a-Al₂HfO₅, aluminum-site molybdenum, mean value for the sites sampled by hybrid DFT (HSE06) (remark: this method missed its lab check; a learned potential made the glass) => vertical level above valence band (charge -1 to 0) 2.98 eV, vertical level below conduction band (charge -1 to 0) 2.75 eV